Calculated properties

Formula, Space group, Theory, Electronic DOS at the Fermi energy [per eV per atom]
tetragonal La2AuGa4Al3, P-4m2, DFT-r2SCAN, 0.23
Pt4Si, I4/m, DFT-r2SCAN, 0.47
Sr2Au3Sn4Ge, P-4m2, DFT-r2SCAN, 0.32
hexagonal CaHg2, P6/mmm, DFT-r2SCAN, 0.42